Simulation summary

HSE06 with spin–orbit coupling predicts that Sr2CaBN3 (P4/mmm) has a undoped carriers of each sign (900 K) of 2e+15 per cm³.
r²SCAN with spin–orbit coupling gives SiB3 (Imma) a undoped carriers of each sign (900 K) of 1.2e+16 per cm³.
HSE06 with spin–orbit coupling predicts that ZnAlSbTe (R3m, #160) has a undoped carriers of each sign (900 K) of 4.7e+14 per cm³.
r²SCAN with spin–orbit coupling gives Li3RhH4 (Cmcm) (remark: The undoped crystal's own electrons and holes change the coefficient by 10 μV/K or more up to 10¹⁹ per cm³ at 600 K and up to 10²⁰ at 900 K, and the second set's often at heavier doping and lower temperature too. Those values, of which some even have their sign reversed, hang on the gap, and on giving electrons and holes the same relaxation time. r2SCAN usually makes a gap too narrow. HSE06 gives these bands a gap of 1.00 eV) a undoped carriers of each sign (300 K) of 2.8e+15 per cm³, a undoped carriers of each sign (600 K) of 1.2e+18 per cm³ and a undoped carriers of each sign (900 K) of 1.2e+19 per cm³.
HSE06 with spin–orbit coupling predicts that SrLa2Ta2N6 (I4/mmm, #139) has a undoped carriers of each sign (600 K) of 3.8e+16 per cm³ and a undoped carriers of each sign (900 K) of 9.9e+17 per cm³.
r²SCAN with spin–orbit coupling predicts that TlYS2 (R-3m, #166) has a undoped carriers of each sign (900 K) of 3.7e+15 per cm³.
HSE06 with spin–orbit coupling predicts that Al6C3N2 (R-3m) has a undoped carriers of each sign (300 K) of 5.4e+16 per cm³, a undoped carriers of each sign (600 K) of 5.1e+18 per cm³ and a undoped carriers of each sign (900 K) of 2.7e+19 per cm³.
r²SCAN with spin–orbit coupling gives Hf2ZrNiPd3As4 (Pm, #6) (remark: The undoped crystal's own electrons and holes change the coefficient by 10 μV/K or more up to 10²⁰ per cm³ at 300 K, up to 10²¹ at 600 K and up to 10²¹ at 900 K, and the second set's often at heavier doping and lower temperature too. Those values, of which some even have their sign reversed, hang on the overlap, and on giving electrons and holes the same relaxation time. r2SCAN can close a real gap. HSE06 gives these bands no gap) a undoped carriers of each sign (300 K) of 2.1e+20 per cm³, a undoped carriers of each sign (600 K) of 2.9e+20 per cm³ and a undoped carriers of each sign (900 K) of 4.1e+20 per cm³.
r²SCAN with spin–orbit coupling predicts that Ag2CdSnS4 (Pc) (remark: The undoped crystal's own electrons and holes change the coefficient by 10 μV/K or more up to 10¹⁸ per cm³ at 900 K, and the second set's often at heavier doping and lower temperature too. Those values hang on the gap, and on giving electrons and holes the same relaxation time. r2SCAN usually makes a gap too narrow. HSE06 gives these bands a gap of 1.59 eV) has a undoped carriers of each sign (600 K) of 4.1e+15 per cm³ and a undoped carriers of each sign (900 K) of 1.7e+17 per cm³.
r²SCAN with spin–orbit coupling predicts that Cd5Te4S (R3m, #160) (remark: The undoped crystal's own electrons and holes change the coefficient by 10 μV/K or more up to 10¹⁸ per cm³ at 600 K and up to 10¹⁹ at 900 K, and the second set's often at heavier doping and lower temperature too. Those values hang on the gap, and on giving electrons and holes the same relaxation time. r2SCAN usually makes a gap too narrow. HSE06 gives these bands a gap of 0.84 eV) has a undoped carriers of each sign (300 K) of 2.2e+14 per cm³, a undoped carriers of each sign (600 K) of 8e+16 per cm³ and a undoped carriers of each sign (900 K) of 8.2e+17 per cm³.
r²SCAN with spin–orbit coupling predicts that B31 rhodium silicide (remark: The undoped crystal's own electrons and holes change the coefficient by 10 μV/K or more up to 10²¹ per cm³ at 300 K, up to 10²¹ at 600 K and up to 10²¹ at 900 K, and the second set's often at heavier doping and lower temperature too. Those values, of which some even have their sign reversed, hang on the overlap, and on giving electrons and holes the same relaxation time. HSE06 gives these bands no gap) has a undoped carriers of each sign (300 K) of 8.5e+20 per cm³, a undoped carriers of each sign (600 K) of 1e+21 per cm³ and a undoped carriers of each sign (900 K) of 1.3e+21 per cm³.
r²SCAN with spin–orbit coupling predicts that La3TiP5 (P63/mcm, #193) (remark: The undoped crystal's own electrons and holes change the coefficient by 10 μV/K or more up to 10²¹ per cm³ at 300 K, up to 10²¹ at 600 K and up to 10²¹ at 900 K, and the second set's often at heavier doping and lower temperature too. Those values hang on the overlap, and on giving electrons and holes the same relaxation time. r2SCAN can close a real gap. HSE06 gives these bands no gap) has a undoped carriers of each sign (300 K) of 1.8e+21 per cm³, a undoped carriers of each sign (600 K) of 1.9e+21 per cm³ and a undoped carriers of each sign (900 K) of 2e+21 per cm³.
HSE06 with spin–orbit coupling gives Sn4GeTe4Se (R3m) a undoped carriers of each sign (300 K) of 2.1e+17 per cm³, a undoped carriers of each sign (600 K) of 3.2e+18 per cm³ and a undoped carriers of each sign (900 K) of 1.2e+19 per cm³.
HSE06 with spin–orbit coupling gives Cu2InGaTe4 (I-42m) a undoped carriers of each sign (300 K) of 4e+13 per cm³, a undoped carriers of each sign (600 K) of 5.2e+16 per cm³ and a undoped carriers of each sign (900 K) of 7.7e+17 per cm³.
r²SCAN with spin–orbit coupling predicts that Ce(AsO4)F (Pnma) has a undoped carriers of each sign (900 K) of 6.9e+16 per cm³.
HSE06 with spin–orbit coupling gives YbMgGa4 (P-6m2, #187) a undoped carriers of each sign (300 K) of 1.1e+21 per cm³, a undoped carriers of each sign (600 K) of 1.1e+21 per cm³ and a undoped carriers of each sign (900 K) of 1.2e+21 per cm³.